Task: estimate the r2SCAN+rVV10 result for HoAuSn(100) (F-43m) on top of SrZnO2(101) (Pnma).
Answer: work of separation (WoS) 1.26 J m⁻², minimum interfacial distance 2.16 angstrom and dipole-induced potential shift at the interface 1.79 eV

Task: estimate the r2SCAN+rVV10 result for OsP2(001) (Pnnm) on top of Ba3V2O8(0001) (R-3m), fit 2.
Answer: work of separation (WoS) 1.02 J m⁻², minimum interfacial distance 2.04 angstrom and dipole-induced potential shift at the interface 3.32 eV

Task: estimate the r2SCAN+rVV10 result for Fm-3m RbCl(100) on P63/mmc BaNiO3(11-20).
Answer: work of separation (WoS) 0.619 J m⁻², minimum interfacial distance 2.72 angstrom and dipole-induced potential shift at the interface -0.689 eV

Task: estimate the r2SCAN+rVV10 result for I41/amd Sn(110) on Fm-3m NaBr(100) (remark: this method failed a lab check: work of separation).
Answer: work of separation (WoS) 0.259 J m⁻²